Calculations on MoO$_5$P in P4/n with r2SCAN+rVV10 yield a largest atomic magnetic moment of 0.40 μ_B, a magnetisation μ$_{0M}$ of 0.00 T and a lowest energy among non-FM spin configurations, referenced to FM of -1 meV per magnetic atom.